DFT results

compound; space group; theory; result
Pt₈Fe; #139; r2SCAN; "Fe spin moment magnitude (with SOC) 3.55 Bohr magnetons; Pt spin moment magnitude (with SOC) 0.23 Bohr magnetons; total ms (with SOC) 5.24 μB per formula unit"
HfAg₂CsF₈; #12; r2SCAN; "Ag spin moment magnitude (with SOC) 0.29 Bohr magnetons; total ms (with SOC) 0.98 μB per formula unit"